DFT-r2SCAN run on InIr₂Mg₂ [#71] finished: In NQCC (absolute value) = 590 MHz, highest In NQR frequency = 94.5 MHz
DFT-r2SCAN run on Ir₂SrGe₂ [#69] finished: average DOS within approximately ±0.4 eV of the Fermi level = 0.255 states/eV per atom, ω_max(Γ) of the simulation cell = 245.4 cm-1
r2SCAN+rVV10 run on Na2Po [Fm-3m] finished: Bader volume averaged over Na sites = 11.5 Å³, Bader volume averaged over Po sites = 77.3 Å³
r2SCAN+rVV10 shifted to the HSE06 gap run on Cs₂TeBr₄Cl₂ [#139] finished: refractive index in the long-wavelength limit = 2.13, electronic part of the relative permittivity (ε_el) = 4.52, n(589 nm) = 2.30, long-wavelength birefringence = 0.156, birefringence (λ = 589 nm) = 0.248, Abbe number V_d = 7.0
DFT-r2SCAN run on Rh₆HfSb [#123] finished: small-sphere absorption in water over the 400–700 nm range = 11 μm²/μm³, small-sphere absorption in water over the 700–1350 nm range = 3.0 μm²/μm³
r2SCAN + SOC run on PbSe₃ [#11], hole carriers (remark: The undoped crystal's own electrons and holes change the coefficient by 10 μV/K or more up to 10¹⁸ per cm³ at 300 K, up to 10¹⁹ at 600 K and up to 10²⁰ at 900 K, and the second set's often at heavier doping and lower temperature too. Those values hang on the gap, and on giving electrons and holes the same relaxation time. r2SCAN usually makes a gap too narrow. HSE06 gives these bands a gap of 0.39 eV) finished: maximum S²σ/τ at 300 K = 26 ×10¹⁰ W/(m K² s), maximum S²σ/τ at 600 K = 54 ×10¹⁰ W/(m K² s), maximum S²σ/τ at 900 K = 73 ×10¹⁰ W/(m K² s)
DFT-r2SCAN run on Pt₁₀YLa [#47] finished: Bader volume averaged over La sites = 19.9 Å³, Bader volume averaged over Y sites = 15.1 Å³, Bader volume averaged over Pt sites = 18.5 Å³
r2SCAN+rVV10 run on Li3Pa3Se8 [R-3m] finished: Pa 6d partial density of states at the Fermi level per eV per Pa atom = 0.051, Pa 5f partial density of states at the Fermi level per eV per Pa atom = 1.16, Se 4p partial density of states at the Fermi level per eV per Se atom = 0.010
DFT-r2SCAN run on Ru₅V₂SiB₂ [#127] finished: V 3d partial density of states at the Fermi level per eV per V atom = 0.69, Ru 4d partial density of states at the Fermi level per eV per Ru atom = 0.30, Si 3p partial density of states at the Fermi level per eV per Si atom = 0.055, B 2p partial density of states at the Fermi level per eV per B atom = 0.060
DFT-HSE06 run on ZrNiBi₂O₆ [#14] finished: magnitude of the largest Ni magnetic moment within atomic spheres = 1.73 Bohr magnetons
DFT-r2SCAN run on La2Ni2Si [Immm] finished: mean Bader charge on lanthanum atoms = 1.21 e, mean Bader charge on nickel atoms = -0.81 e, mean Bader charge on silicon atoms = -0.79 e
r2SCAN shifted to the HSE06 gap run on ZnBaCsF₆ [#74] finished: refractive index in the long-wavelength limit = 1.65, electronic part of the relative permittivity (ε_el) = 2.72, n(589 nm) = 1.83, long-wavelength birefringence = 0.251, birefringence (λ = 589 nm) = 0.511, direct absorption onset at α = 1 μm⁻¹ = 1.78 eV
DFT-HSE06 run on Nb₆C₃N [#146] finished: calculated band gap E_g = 0.00 eV
DFT-r2SCAN run on RbLa(CO3)2 [C2/c] finished: energy spacing of the two uppermost valence bands = 0.17 eV
PET-OMat-S (machine-learned potential) run on Pb₃GeSe₄ [#123] finished: lowest optical-branch frequency at the BZ center (negative for an imaginary mode) = -121.0 cm-1
DFT-PBEsol run on In₈Au₂PdNi [#139], at the lattice parameters of NiPdAu₂Sn₈ finished: lowest optical-branch frequency at the BZ center (negative for an imaginary mode) = 56.44 cm-1
DFT-r2SCAN run on AuTa₄ [#87], biaxial ε_∥ = +2%, (110) plane (remark: without LO-TO splitting) finished: maximum zone-center phonon frequency (no LO-TO splitting) = 181 cm-1
DFT-HSE06 run on VAgP₂S₆ [#13] finished: calculated band gap E_g = 1.53 eV
DFT-HSE06 run on AlNb₄C₂ [#166] finished: calculated band gap E_g = 0.00 eV
r2SCAN + SOC run on Ca2GaGeN [P21/m] (remark: The undoped crystal's own electrons and holes change the coefficient by 10 μV/K or more up to 10¹⁹ per cm³ at 300 K, up to 10¹⁹ at 600 K and up to 10²⁰ at 900 K, and the second set's often at heavier doping and lower temperature too. Those values hang on the gap, and on giving electrons and holes the same relaxation time. r2SCAN usually makes a gap too narrow. HSE06 gives these bands a gap of 0.42 eV) finished: intrinsic Seebeck coefficient at 300 K with DOS scattering = 231 μV K⁻¹, intrinsic Seebeck coefficient at 600 K with DOS scattering = 155 μV K⁻¹, intrinsic Seebeck coefficient at 900 K with DOS scattering = 130 μV K⁻¹
r2SCAN+rVV10 run on BaCu3Te3 [P63/m] finished: shear modulus = 16 GPa, Young's modulus E = 40 GPa
DFT-r2SCAN run on SnPdAu₂ [#123] finished: lightness (L*) = 74, a* = 7, b* = 1, C*_ab = 7
DFT-r2SCAN run on RhScP [#189] finished: Bader volume averaged over Sc sites = 10.1 Å³, Bader volume averaged over Rh sites = 17.4 Å³, Bader volume averaged over P sites = 17.6 Å³
PET-OMat-S (machine-learned potential) run on Hf4TiMoSi4 [P4/m] finished: compression modulus = 159 GPa
DFT-r2SCAN run on WTiMgO₆ [#163] finished: Pugh's ratio B/G = 1.86, v_l = 6.40 km/s, speed of sound (transverse waves) = 3.58 km/s, average sound velocity = 3.99 km/s, Debye temp. = 534 K, κ_min = 1.5 W/m-K
r2SCAN+rVV10 run on CrBa₅N₅ [#12], (110) surface, outermost layer N, subsurface Ba and Ba finished: surface energy = 0.78 J/m2
DFT-r2SCAN run on Ga₂Ag₃Ca [#65], biaxial ε_∥ = -2%, (001) plane (remark: without LO-TO splitting) finished: maximum zone-center phonon frequency (no LO-TO splitting) = 245 cm-1
DFT-r2SCAN run on HoBa₂SbO₆ [#225] finished: elastic tensor component C11 = 292 GPa, elastic tensor component C12 = 75.9 GPa, elastic tensor component C44 = 79.9 GPa
DFT-r2SCAN run on Hf₂SbAs [#160] finished: number of electrons in occupied 4s states per As atom = 1.4, barycentre of the filled part of the As 4s band referenced to the Fermi energy = -12.57 eV, number of electrons in occupied 4p states per As atom = 3.7, barycentre of the filled part of the As 4p band referenced to the Fermi energy = -4.61 eV
PBEsol+DMFT run on InNi₆V [#123] finished: largest long-lived d-shell local moment in the paramagnetic state = 0.130 Bohr magnetons, max. instantaneous d moment = 1.880 Bohr magnetons, mass enhancement m*/m = 1.391
r2SCAN+rVV10 run on Zn₂Ag₂KCl₇ [#155] finished: m* of holes parallel to the (001) plane = 1.5 m_e
DFT-r2SCAN run on Zr₃C₂S [#194] finished: elastic tensor component C11 = 356 GPa, elastic tensor component C12 = 96.4 GPa, elastic tensor component C13 = 108 GPa, elastic tensor component C33 = 347 GPa, elastic tensor component C44 = 139 GPa